Crystal & Space group & System & Functional & Remark & Result \\
\hline
CuGa2AsS2 & I-4m2 & holes & r2SCAN + SOC & The undoped crystal's own electrons and holes change the coefficient by 10 μV/K or more up to 10¹⁹ per cm³ at 600 K and up to 10¹⁹ at 900 K, and the second set's often at heavier doping and lower temperature too. Those values, of which some even have their sign reversed, hang on the gap, and on giving electrons and holes the same relaxation time. r2SCAN usually makes a gap too narrow. HSE06 gives these bands a gap of 1.14 eV & thermopower at 300 K for a doping level of 1e+18 cm⁻³ 547 μV/K; thermopower at 300 K for a doping level of 1e+19 cm⁻³ 351 μV/K; thermopower at 300 K for a doping level of 1e+20 cm⁻³ 174 μV/K; thermopower at 300 K for a doping level of 1e+21 cm⁻³ 64 μV/K \\
barium strontium telluride (BaSr2Te3) & P-3m1 & hole carriers & HSE06 + SOC & - & thermopower at 300 K for a doping level of 1e+18 cm⁻³ 458 μV/K; thermopower at 300 K for a doping level of 1e+19 cm⁻³ 265 μV/K; thermopower at 300 K for a doping level of 1e+20 cm⁻³ 102 μV/K \\
CsAlH4 & Pnma & holes & r2SCAN + SOC & The holes are so heavy that they may hop rather than move in bands, which the calculation assumes & thermopower at 300 K for a doping level of 1e+18 cm⁻³ 784 μV/K; thermopower at 300 K for a doping level of 1e+19 cm⁻³ 585 μV/K; thermopower at 300 K for a doping level of 1e+20 cm⁻³ 387 μV/K; thermopower at 300 K for a doping level of 1e+21 cm⁻³ 190 μV/K \\
Pd2As & Cmc21 & electrons & HSE06 + SOC & - & thermopower at 300 K for a doping level of 1e+18 cm⁻³ -6 μV/K; thermopower at 300 K for a doping level of 1e+19 cm⁻³ -6 μV/K; thermopower at 300 K for a doping level of 1e+20 cm⁻³ -5 μV/K; thermopower at 300 K for a doping level of 1e+21 cm⁻³ -2 μV/K \\
Ca3InAs2N & Immm & electrons & HSE06 + SOC & - & thermopower at 300 K for a doping level of 1e+18 cm⁻³ -97 μV/K; thermopower at 300 K for a doping level of 1e+19 cm⁻³ -62 μV/K; thermopower at 300 K for a doping level of 1e+20 cm⁻³ -49 μV/K \\
Sn3TeS8 & R-3m & electrons & HSE06 + SOC & - & thermopower at 300 K for a doping level of 1e+18 cm⁻³ -446 μV/K; thermopower at 300 K for a doping level of 1e+19 cm⁻³ -253 μV/K; thermopower at 300 K for a doping level of 1e+20 cm⁻³ -91 μV/K; thermopower at 300 K for a doping level of 1e+21 cm⁻³ -23 μV/K \\
Ca3Ge2As4 & P2_1/c & electrons in the conduction band & r2SCAN + SOC & The undoped crystal's own electrons and holes change the coefficient by 10 μV/K or more up to 10¹⁸ per cm³ at 900 K, and the second set's often at heavier doping and lower temperature too. Those values hang on the gap, and on giving electrons and holes the same relaxation time. r2SCAN usually makes a gap too narrow. In the DFT code and without spin-orbit coupling, HSE06 gives these bands a gap of 1.22 eV & thermopower at 300 K for a doping level of 1e+18 cm⁻³ -537 μV/K; thermopower at 300 K for a doping level of 1e+19 cm⁻³ -341 μV/K; thermopower at 300 K for a doping level of 1e+20 cm⁻³ -162 μV/K; thermopower at 300 K for a doping level of 1e+21 cm⁻³ -32 μV/K \\
AlV3O9 & C2/c & electrons & r2SCAN + SOC & The electrons are so heavy that they may hop rather than move in bands, which the calculation assumes & thermopower at 300 K for a doping level of 1e+18 cm⁻³ -687 μV/K; thermopower at 300 K for a doping level of 1e+19 cm⁻³ -489 μV/K; thermopower at 300 K for a doping level of 1e+20 cm⁻³ -293 μV/K; thermopower at 300 K for a doping level of 1e+21 cm⁻³ -111 μV/K \\
C12H18BaN8O10 & C2 & electrons in the conduction band & r2SCAN + SOC & The electrons are so heavy that they may hop rather than move in bands, which the calculation assumes & thermopower at 300 K for a doping level of 1e+18 cm⁻³ -723 μV/K; thermopower at 300 K for a doping level of 1e+19 cm⁻³ -524 μV/K; thermopower at 300 K for a doping level of 1e+20 cm⁻³ -326 μV/K; thermopower at 300 K for a doping level of 1e+21 cm⁻³ -133 μV/K \\
AgHgSbSe2 & P2_1/m & hole carriers & HSE06 + SOC & - & thermopower at 300 K for a doping level of 1e+18 cm⁻³ 357 μV/K; thermopower at 300 K for a doping level of 1e+19 cm⁻³ 172 μV/K; thermopower at 300 K for a doping level of 1e+20 cm⁻³ 50 μV/K \\
zirconium telluride (ZrTe3) & P2_1/m & hole carriers & r2SCAN + SOC & The undoped crystal's own electrons and holes change the coefficient by 10 μV/K or more up to 10²¹ per cm³ at 300 K, up to 10²¹ at 600 K and up to 10²¹ at 900 K, and the second set's often at heavier doping and lower temperature too. Those values, of which some even have their sign reversed, hang on the overlap, and on giving electrons and holes the same relaxation time. r2SCAN can close a real gap. HSE06 gives these bands no gap & thermopower at 300 K for a doping level of 1e+18 cm⁻³ -19 μV/K; thermopower at 300 K for a doping level of 1e+19 cm⁻³ -19 μV/K; thermopower at 300 K for a doping level of 1e+20 cm⁻³ -20 μV/K; thermopower at 300 K for a doping level of 1e+21 cm⁻³ -32 μV/K \\
ordered Sr0.5Ca0.5S & R-3m & electrons in the conduction band & HSE06 + SOC & - & thermopower at 300 K for a doping level of 1e+18 cm⁻³ -494 μV/K; thermopower at 300 K for a doping level of 1e+19 cm⁻³ -298 μV/K; thermopower at 300 K for a doping level of 1e+20 cm⁻³ -124 μV/K; thermopower at 300 K for a doping level of 1e+21 cm⁻³ -31 μV/K \\
Cu2CdGeTe3Se & Cm & electrons in the conduction band & r2SCAN + SOC & The undoped crystal's own electrons and holes change the coefficient by 10 μV/K or more up to 10¹⁹ per cm³ at 300 K, up to 10¹⁹ at 600 K and up to 10²⁰ at 900 K, and the second set's often at heavier doping and lower temperature too. Those values hang on the gap, and on giving electrons and holes the same relaxation time. r2SCAN usually makes a gap too narrow. HSE06 gives these bands a gap of 0.52 eV & thermopower at 300 K for a doping level of 1e+18 cm⁻³ -72 μV/K; thermopower at 300 K for a doping level of 1e+19 cm⁻³ -125 μV/K; thermopower at 300 K for a doping level of 1e+20 cm⁻³ -54 μV/K \\
Ba2GeSe4 & P21/m & holes & r2SCAN + SOC & - & thermopower at 300 K for a doping level of 1e+18 cm⁻³ 505 μV/K; thermopower at 300 K for a doping level of 1e+19 cm⁻³ 311 μV/K; thermopower at 300 K for a doping level of 1e+20 cm⁻³ 140 μV/K; thermopower at 300 K for a doping level of 1e+21 cm⁻³ 31 μV/K \\
defect chalcopyrite HgGa2Te4 & - & electrons in the conduction band & r2SCAN + SOC & The undoped crystal's own electrons and holes change the coefficient by 10 μV/K or more up to 10¹⁸ per cm³ at 900 K, and the second set's often at heavier doping and lower temperature too. Those values hang on the gap, and on giving electrons and holes the same relaxation time. r2SCAN usually makes a gap too narrow. HSE06 gives these bands a gap of 1.25 eV & thermopower at 300 K for a doping level of 1e+18 cm⁻³ -385 μV/K; thermopower at 300 K for a doping level of 1e+19 cm⁻³ -203 μV/K; thermopower at 300 K for a doping level of 1e+20 cm⁻³ -75 μV/K; thermopower at 300 K for a doping level of 1e+21 cm⁻³ -26 μV/K \\
Ba2VN3 & Cmce & electrons & r2SCAN + SOC & - & thermopower at 300 K for a doping level of 1e+18 cm⁻³ -503 μV/K; thermopower at 300 K for a doping level of 1e+19 cm⁻³ -308 μV/K; thermopower at 300 K for a doping level of 1e+20 cm⁻³ -136 μV/K; thermopower at 300 K for a doping level of 1e+21 cm⁻³ -42 μV/K \\
InGeS3 & C2/m & electrons & HSE06 + SOC & - & thermopower at 300 K for a doping level of 1e+18 cm⁻³ -436 μV/K; thermopower at 300 K for a doping level of 1e+19 cm⁻³ -245 μV/K; thermopower at 300 K for a doping level of 1e+20 cm⁻³ -102 μV/K; thermopower at 300 K for a doping level of 1e+21 cm⁻³ -17 μV/K \\
BaAl2(P2O7)2 & P-1 & hole carriers & r2SCAN + SOC & - & thermopower at 300 K for a doping level of 1e+18 cm⁻³ 725 μV/K; thermopower at 300 K for a doping level of 1e+19 cm⁻³ 527 μV/K; thermopower at 300 K for a doping level of 1e+20 cm⁻³ 329 μV/K; thermopower at 300 K for a doping level of 1e+21 cm⁻³ 138 μV/K \\
ordered SnSe0.5S1.5 & Pm & electrons in the conduction band & HSE06 + SOC & - & thermopower at 300 K for a doping level of 1e+18 cm⁻³ -542 μV/K; thermopower at 300 K for a doping level of 1e+19 cm⁻³ -346 μV/K; thermopower at 300 K for a doping level of 1e+20 cm⁻³ -165 μV/K; thermopower at 300 K for a doping level of 1e+21 cm⁻³ -47 μV/K \\
tantalum palladium selenide (Ta2PdSe6) & C2/m & electrons in the conduction band & r2SCAN + SOC & The undoped crystal's own electrons and holes change the coefficient by 10 μV/K or more up to 10²¹ per cm³ at 300 K, up to 10²¹ at 600 K and up to 10²¹ at 900 K, and the second set's often at heavier doping and lower temperature too. Those values hang on the overlap, and on giving electrons and holes the same relaxation time. r2SCAN can close a real gap & thermopower at 300 K for a doping level of 1e+18 cm⁻³ -15 μV/K; thermopower at 300 K for a doping level of 1e+19 cm⁻³ -15 μV/K; thermopower at 300 K for a doping level of 1e+20 cm⁻³ -15 μV/K; thermopower at 300 K for a doping level of 1e+21 cm⁻³ -7 μV/K \\
monoclinic LaTaO4 & P21/c & electrons & HSE06 + SOC & - & thermopower at 300 K for a doping level of 1e+18 cm⁻³ -648 μV/K; thermopower at 300 K for a doping level of 1e+19 cm⁻³ -451 μV/K; thermopower at 300 K for a doping level of 1e+20 cm⁻³ -260 μV/K; thermopower at 300 K for a doping level of 1e+21 cm⁻³ -89 μV/K \\
Ba(AsF6)2 & P1 & electrons in the conduction band & HSE06 + SOC & - & thermopower at 300 K for a doping level of 1e+18 cm⁻³ -477 μV/K; thermopower at 300 K for a doping level of 1e+19 cm⁻³ -282 μV/K; thermopower at 300 K for a doping level of 1e+20 cm⁻³ -112 μV/K; thermopower at 300 K for a doping level of 1e+21 cm⁻³ -22 μV/K \\
ordered MgSe0.5S0.5 & R-3m & hole carriers & r2SCAN + SOC & - & thermopower at 300 K for a doping level of 1e+18 cm⁻³ 479 μV/K; thermopower at 300 K for a doping level of 1e+19 cm⁻³ 287 μV/K; thermopower at 300 K for a doping level of 1e+20 cm⁻³ 130 μV/K; thermopower at 300 K for a doping level of 1e+21 cm⁻³ 50 μV/K \\
tetragonal double perovskite Ba2HoTaO6 & - & electrons in the conduction band & r2SCAN + SOC & - & thermopower at 300 K for a doping level of 1e+18 cm⁻³ -545 μV/K; thermopower at 300 K for a doping level of 1e+19 cm⁻³ -351 μV/K; thermopower at 300 K for a doping level of 1e+20 cm⁻³ -184 μV/K; thermopower at 300 K for a doping level of 1e+21 cm⁻³ -74 μV/K \\